First-principles data

HSE06 gives tetragonal ruthenium zinc germanide Ru₃ZnGe₂ [P4/mmm, no. 123] a unit cell volume of 80.58 Å³ and a number of formula units Z of 1.
vdW-DF3-opt1 predicts that NbZr2S3Te3 [Cm] has a unit cell volume (Z = 2) of 444.7 Å³ and a volume per atom of 24.70 Å³.
PBE0 gives trigonal Pb₄Zn₂Se₅Te [P3m1, no. 156] a unit cell volume of 405.1 Å³, a number of formula units Z of 1 and a volume per atom of 33.76 Å³.
PBEsol gives MnFe2Ni9 [P4/mmm] a unit cell volume (12 atoms) of 128.2 Å³.
r2SCAN gives cubic palladium copper telluride Pd₆CuTe [Fm3̄m, no. 225] a unit cell volume of 492.2 Å³, a number of atoms in the cell of 32 and a volume per atom of 15.38 Å³.
r2SCAN gives monoclinic lanthanum yttrium bismuth telluride LaYBiTe [Cm, no. 8] a unit cell volume (8 atoms) of 263.8 Å³.
r2SCAN predicts that tetragonal ruthenium palladium zinc telluride RuPdZnTe [P4̄m2, no. 115] has a unit cell volume of 158.1 Å³ and a number of formula units Z of 2.
BLYP gives ordered Hf₀.₅Zr₀.₅O₂ [P4̄m2, no. 115] a unit cell volume (6 atoms) of 71.41 Å³.